Computed values

r²SCAN gives HP-Bi2O3 [P31c] a c_v at 298 K of 0.230 kJ/(kg K).